First-principles data

| formula | symmetry | experiment | functional | result |
|---|---|---|---|---|
| Ta4NbSn | C2/m | - | r2SCAN | convex hull distance ΔE_hull 93 meV per atom; cohesive energy (E_coh) 6.94 eV per atom; density of states at the Fermi level 0.75 per eV per atom; bare Sommerfeld coefficient 10.56 mJ/(mol K²); mass density 13.89 g/cc; formation energy E_f calculated with spin–orbit coupling (SOC) -0.032 eV per atom |
| Ca2Al2SiO7 | P2_1 | Ca2Al2SiO7 (gehlenite, P-421m): standard entropy 204.35 J/(mol K) (298 K) | r2SCAN | vibrational entropy at 50 K 11 J/(mol K); vibrational entropy at 100 K 46 J/(mol K); vibrational entropy at 200 K 127 J/(mol K); vibrational entropy at 298 K 199 J/(mol K); vibrational entropy at 600 K 366 J/(mol K); vibrational entropy at 1000 K 508 J/(mol K) |
| TaV2Ge6 | C222 | - | PBEsol+DMFT | electronic specific heat coefficient 18.351 mJ/(mol K²) |
| MgVGe | P4/nmm | - | PBEsol+DMFT | electronic specific heat coefficient 4.476 mJ/(mol K²) |
| ZnRhB4C16N16 | C2/m | - | a learned potential, harmonic, on a structure that the potential relaxed and DFT didn't | ω_upper/ω_lower of the lowest phonon gap (MLIP, 1 if none) 1.12; MLIP zero-point energy E_ZPE 121.0 meV per atom; harmonic lattice entropy at 298 K from ML force field phonons 699 J/(mol K) |
| Nb4SiSe8 | R3m | - | r2SCAN | vibrational entropy at 50 K 38 J/(mol K); vibrational entropy at 100 K 133 J/(mol K); vibrational entropy at 200 K 298 J/(mol K); vibrational entropy at 298 K 413 J/(mol K); vibrational entropy at 600 K 630 J/(mol K); vibrational entropy at 1000 K 794 J/(mol K) |
| monoclinic HfMo2O8 | C2/c | - | r2SCAN | volume V at T = 300 K 13.03 Å³/atom; mass density at 300 K 5.77 g/cc; static-lattice bulk modulus 99 GPa; bulk modulus at 0 K 96 GPa; bulk modulus at 300 K 95 GPa; isobaric heat capacity at 300 K 200 J/(mol K) |
| Ru4Co4Ni3Rh | Fmm2 | - | PBEsol+DMFT | electronic specific heat coefficient 105.72 mJ/(mol K²) |
| TiSe2 | Fd-3m | - | PBEsol | wavenumber of the lowest-lying optical phonon at the Brillouin zone centre (negative if imaginary) 86.61 cm-1; linear CTE α_avg (300 K) 14.79 ×10⁻⁶ K⁻¹; macroscopic Grüneisen parameter at 300 K 1.176; isobaric heat capacity at 300 K 71.73 J/(mol K); S(298.15 K) 101.94 J/(mol K) |
| Y4TiIr5 | P4/mmm | - | r2SCAN | convex hull distance ΔE_hull 90 meV per atom; cohesive energy (E_coh) 6.52 eV per atom; density of states at the Fermi level 0.36 per eV per atom; bare Sommerfeld coefficient 8.5 mJ/(mol K²); mass density 12.03 g/cc; formation energy E_f calculated with spin–orbit coupling (SOC) -0.823 eV per atom |
| CuAg3Br2Cl6 | Cm | - | PBEsol+DMFT | electronic specific heat coefficient 10.50 mJ/(mol K²) |
| LaB5O9 | P2_1/c | - | r2SCAN | vibrational entropy at 50 K 9 J/(mol K); vibrational entropy at 100 K 40 J/(mol K); vibrational entropy at 200 K 110 J/(mol K); vibrational entropy at 298 K 177 J/(mol K); vibrational entropy at 600 K 350 J/(mol K); vibrational entropy at 1000 K 514 J/(mol K) |
| NbSn3S7Se | P3m1 | - | PBEsol+DMFT | electronic specific heat coefficient 8.35 mJ/(mol K²) |
| Tl2AuSnI6 | R3 | - | r2SCAN+rVV10 | convex hull distance ΔE_hull 82 meV per atom; cohesive energy (E_coh) 2.49 eV per atom; density of states at the Fermi level 0.14 per eV per atom; bare Sommerfeld coefficient 3.2 mJ/(mol K²); mass density 6.32 g/cc; formation energy E_f calculated with spin–orbit coupling (SOC) -0.368 eV per atom |
| HfPdSi | C2/m | - | PET-OMAD-S (machine-learned potential) | wavenumber of the lowest-lying optical phonon at the Brillouin zone centre (negative if imaginary) 106.8 cm-1; linear CTE α_avg (300 K) 9.582 ×10⁻⁶ K⁻¹; macroscopic Grüneisen parameter at 300 K 2.026; isobaric heat capacity at 300 K 69.39 J/(mol K); S(298.15 K) 93.60 J/(mol K) |
| Mn7W(PO4)12 | P1 | - | r2SCAN+U | convex hull distance ΔE_hull 51 meV per atom; density of states at the Fermi level 0.23 per eV per atom; bare Sommerfeld coefficient 36.7 mJ/(mol K²); mass density 3.61 g/cc; Fermi-level density of states g(E_F) in the presence of SOC 0.23 per eV per atom |